Simulation summary

compound  symmetry  case  method  remark  ω_max(Γ) [cm-1]
barium silver arsenide Ba₂AgAs  No. 166  -  r2SCAN  without LO-TO splitting  129
SnSi₄O₉  No. 5  -  MACE-MPA-0 (machine-learned potential)  without LO-TO splitting  1043
La6IrO12  R-3  +2.4% uniaxial strain along [0001], other dimensions held  MACE-MPA-0+D3(BJ) (machine-learned potential)  without LO-TO splitting  574
Si₂H₇N₃O₂  No. 2  -  rVV10  without LO-TO splitting  3184
zinc tin sulfide Zn₂SnS₄  No. 121  -  r2SCAN  without LO-TO splitting  350
cesium silver cadmium telluride CsAgCdTe₂  No. 119  -  PET-OMat-S+D3(BJ) (machine-learned potential)  without LO-TO splitting  140
ScPdCuGe2  I-4m2  -2.4% biaxial strain in the (001) plane  SevenNet-l3i5 (machine-learned potential)  without LO-TO splitting  303
LiGaSSe  No. 24  -1% biaxial strain in the (010) plane  PBEsol  without LO-TO splitting  381
cesium bismuth vanadium oxide Cs₃BiV₂O₈  No. 164  -  r2SCAN  has imaginary modes; without LO-TO splitting  936
CrB4  Immm  +1.6% uniaxial strain along [100]  r2SCAN  without LO-TO splitting  952
magnesium gold sulfide MgAu₂S₄  No. 88  -  PBEsol  without LO-TO splitting  374
intermetallic Co₃NiFe₄  No. 229  -  MEAM (force field)  without LO-TO splitting  306
PtCl3I  C2/m  +2.4% biaxial strain in the (001) plane  PET-MAD-S 1.6+D3(BJ) (machine-learned potential)  without LO-TO splitting  328
Li2CaI4  C2/m  -  r2SCAN  without LO-TO splitting  311
Cs2SiP2  Ibam  -  r2SCAN+rVV10  without LO-TO splitting  475
La3TaS7  Cmcm  -  SevenNet-l3i5 (machine-learned potential)  without LO-TO splitting  441
Al7Sb  P-6m2  -  MACE-MPA-0 (machine-learned potential)  without LO-TO splitting  234
Y₂Te₄O₁₁  No. 15  -  r2SCAN  without LO-TO splitting  789
YSbO₃  No. 160  -  PBEsol  without LO-TO splitting  655
ordered PbSe₀.₇₅Te₀.₂₅  No. 166  -  r2SCAN  without LO-TO splitting  146
silver cobalt fluoride AgCoF₃  No. 167  -  r2SCAN+U  without LO-TO splitting  502
intermetallic CrAu₃  No. 221  -  r2SCAN  without LO-TO splitting  177
RuSi (ruthenium monosilicide)  No. 62  -  HSE06  without LO-TO splitting  441
LiMnO(AsO₄)  No. 2  -  r2SCAN+U  without LO-TO splitting  886